DFT results

Q: What does DFT (r2SCAN) give for Zn2PdF6 (zinc palladium fluoride) in P-31m (300 K)?
A: The lattice thermal conductivity κL is 6.3 W/(m K), the isotopically pure lattice thermal conductivity is 6.4 W/(m K), the phonon thermal conductivity κph in grains of size 100 nm is 4.3 W/(m K), the thermal diffusivity of the lattice is 2.1 mm²/s, the volumetric heat capacity at constant volume is 2.95 MJ/(m³ K) and the mode-heat-capacity-weighted average anharmonic linewidth as a percentage of frequency is 2.7.

Q: What does DFT (r2SCAN) give for W3Al2Si4 (tungsten aluminum silicide) in C2?
A: The G is 156 GPa and the Young's modulus is 376 GPa.

Q: What does DFT (r2SCAN) give for ScRuPdZn intermetallic in Pmmm?
A: The g(EF) is 0.37 per eV per atom.

Q: What does HISS give for a freestanding sheet of ordered MoS0.5Se1.5 in Pmc2_1 (1-layer slab)?
A: The calculated Eg is 2.12 eV.